Computed values

r2SCAN+D3(BJ) gives GaBiSe2Te in P3m1 (-0.8% biaxial strain in the (0001) plane) a lattice strain perpendicular to the (0001) planes of 0.583 %.